Simulation summary

tetragonal ZnAuPt6 (P4/mmm, tetragonal) was studied in r²SCAN, where its N(EF) including spin-orbit coupling equals 0.82 per eV per atom. tetragonal SnZn2Ir4Zr (P4/mmm, tetragonal) was studied in r²SCAN, where its N(EF) including spin-orbit coupling equals 0.24 per eV per atom. tetragonal SnGaCu2La (P4/nmm, tetragonal) was studied in r²SCAN, where its N(EF) including spin-orbit coupling equals 0.39 per eV per atom. tetragonal GaAuTe2 (I-42d, tetragonal) was studied in r2SCAN+rVV10, where its N(EF) including spin-orbit coupling equals 0.001 per eV per atom.